Computed values

formula	symmetry	functional	real part ε1 of the complex permittivity for 633 nm light	absorptive part ε2 of the complex permittivity for 633 nm light
Ag2MgInSe4	I-4	r2SCAN+rVV10	4.4	0.70
tetragonal RhWTa₂	P4/mmm, no. 123	r²SCAN	5.4	40
Cr2CoNi9	P4/mmm	r²SCAN	-9.3	23
tetragonal Os₂YbLaSi₂	P4mm, no. 99	r²SCAN	5.6	14
orthorhombic Ag₂PtLa₃	Cmmm, no. 65	r²SCAN	-0.96	13
SrZnIn	P-6m2	r²SCAN	-9.9	14
Ag3F4	I4/mmm	r²SCAN	0.90	0.18
tetragonal In₈AgLi₂	P4/mmm, no. 123	r²SCAN	-31	18